Simulation summary

[r2SCAN+rVV10 with HSE06 band edges] orthorhombic Si2N2O(100) on top of rhombohedral InGaZnO4(11-20), fit 2: valence-band offset (Si2N2O minus InGaZnO4) = 0.852 eV, conduction-band offset (Si2N2O minus InGaZnO4) = 4.52 eV